Simulation summary

Sc6Mg5Sb in Cmmm | r2SCAN meta-GGA | D(EF): 0.77 per eV per atom